First-principles data

1. MoWO5 (space group I4mm): PBEsol+DMFT Sommerfeld parameter γ 8.603 mJ/(mol K²)
2. NbNiGe(100) (space group #62), 12.5 Å slab: PBEsol+DMFT Sommerfeld parameter γ 8.580 mJ/(mol K²)
3. W2RuPt9 (space group P4/mmm): PBEsol+DMFT Sommerfeld parameter γ 33.42 mJ/(mol K²)
4. YAuNi (space group Imma): PBEsol+DMFT Sommerfeld parameter γ 4.836 mJ/(mol K²)
5. Co<sub>3</sub>Ni (space group #194): PBEsol+DMFT Sommerfeld parameter γ 86.84 mJ/(mol K²)
6. TiRuAs (space group #189): PBEsol+DMFT Sommerfeld parameter γ 8.634 mJ/(mol K²)
7. Hf<sub>2</sub>TaNbC<sub>4</sub> (space group #139): PBEsol+DMFT Sommerfeld parameter γ 5.760 mJ/(mol K²)
8. ZrV<sub>4</sub>IrGa<sub>2</sub> (space group #139): PBEsol+DMFT Sommerfeld parameter γ 25.856 mJ/(mol K²)
9. Ti<sub>6</sub>N<sub>2</sub>O (space group #162): PBEsol+DMFT Sommerfeld parameter γ 22.842 mJ/(mol K²)
10. IrRh<sub>6</sub>In (space group #123): PBEsol+DMFT Sommerfeld parameter γ 18.096 mJ/(mol K²)
11. TiPtTe<sub>4</sub> (space group #10): PBEsol+DMFT Sommerfeld parameter γ 10.704 mJ/(mol K²)
12. Ba<sub>2</sub>NiO<sub>4</sub> (space group #69): PBEsol+DMFT Sommerfeld parameter γ 5.271 mJ/(mol K²)
13. Mn<sub>5</sub>Co (space group #47): PBEsol+DMFT Sommerfeld parameter γ 23.364 mJ/(mol K²)
14. V<sub>4</sub>GaC<sub>2</sub>P (space group #187): PBEsol+DMFT Sommerfeld parameter γ 10.288 mJ/(mol K²)
15. Hf<sub>2</sub>Ru (space group #139), cell parameters taken from Nb<sub>2</sub>Ru: PBEsol+DMFT Sommerfeld parameter γ 5.793 mJ/(mol K²)
16. MoPt (space group #51), strained +1.2% in shear between [010] and [001]: PBEsol+DMFT Sommerfeld parameter γ 3.788 mJ/(mol K²)